Simulation summary

With r²SCAN, we obtain for Ca4Zn3Si (Pmm2) an avg. Bader charge (Ca) of 1.33 e, an avg. Bader charge (Zn) of -1.21 e and an avg. Bader charge (Si) of -1.71 e. With r2SCAN+U, we obtain for CdF6SnV (P-31c) a magnetization of 0.25 T. Calculations on CeLi2P2 (10-11) (P-3m1) (terminated by Li over P) with r²SCAN yield a displacement of surface lithium atoms away from the middle of the slab of -0.16 Å. With r2SCAN+rVV10 with HSE06 band edges, we obtain for P6/mmm YGa2(10-11) on P-4m2 InGaP2(100) [zincblende (110)] (remark: this method failed a lab check: a barrier's change between two metals on one substrate) an n-type SBH of 0.804 eV and a p-type SBH of 0.977 eV.